DFT results

According to r2SCAN+rVV10, manganese disulfide (MnS$_{2}$) (P6$_{3}$mc) has a hole mass (in the ab plane) of 0.45 m_e and a hole mass (along c) of 3.6 m_e. According to r2SCAN+rVV10, KSnS$_{4}$ (P2$_{1}$/c) has a hole mass (along b) of 1.0 m_e, a hole mass (at 20° from the normal to the bc plane) of 1.1 m_e and a hole mass (at 7° from [10−1]) of 3.5 m_e. According to r²SCAN, KAgHF$_{6}$ (P1) has a hole mass (at 2° from c) of 22 m_e. According to r2SCAN+rVV10, RbCeHgSe$_{3}$ (Cmcm) has a hole mass (along a) of 38 m_e. At the r²SCAN level, NaEu(CO3)2 (Pmc21) shows a hole mass (along a) of 3.5 m_e, a hole mass (along c) of 9.8 m_e and a hole mass (along b) of 39 m_e. At the r²SCAN level, RbV$_{3}$O$_{6}$(SeO$_{3}$)$_{2}$ (P6$_{3}$) shows a hole mass (in the ab plane) of 3.2 m_e. According to r2SCAN+rVV10, ordered Hg$_{0.5}$Cd$_{0.5}$Se (P$\bar{4}$m2) has a hole mass (in the ab plane) of 0.70 m_e and a hole mass (along c) of 0.71 m_e. At the r2SCAN+U+rVV10 level, Ti$_{7}$Br$_{16}$ (P2$_{1}$/c) shows a hole mass (along a) of 3.2 m_e, a hole mass (along b) of 19 m_e and a hole mass (normal to the ab plane) of 41 m_e. According to r²SCAN, RbAgTcF$_{6}$ (P$\bar{3}$1c) has a hole mass (in the ab plane) of 24 m_e and a hole mass (along c) of 15 m_e. At the r2SCAN+rVV10 level, K2PmErTe4 (P2/m) shows a hole mass (along a) of 0.37 m_e, a hole mass (along b) of 0.37 m_e and a hole mass (normal to the ab plane) of 2.1 m_e. According to r²SCAN, CaCuN (Cmcm) has a hole mass (along c) of 0.50 m_e, a hole mass (along a) of 1.4 m_e and a hole mass (along b) of 6.1 m_e. At the r2SCAN+rVV10 level, SiH$_{2}$Br$_{2}$ (Fdd2) shows a hole mass (along c) of 2.1 m_e, a hole mass (along b) of 3.4 m_e and a hole mass (along a) of 3.7 m_e. According to r2SCAN+rVV10, W$_{2}$MoS$_{6}$ (P$\bar{6}$m2) has a hole mass (in the ab plane) of 0.77 m_e and a hole mass (along c) of 0.78 m_e. According to r2SCAN+U, F6FeGa (R-3) has a hole mass (in the ab plane) of 2.9 m_e and a hole mass (along c) of 2.0 m_e. At the r²SCAN level, LaGaOSe$_{2}$ (Pca2$_{1}$) shows a hole mass (along a) of 0.91 m_e, a hole mass (along c) of 0.99 m_e and a hole mass (along b) of 1.2 m_e. At the r²SCAN level, MnInAlS4 (Imma) shows a hole mass (along a) of 0.64 m_e and a hole mass (along b) of 0.66 m_e.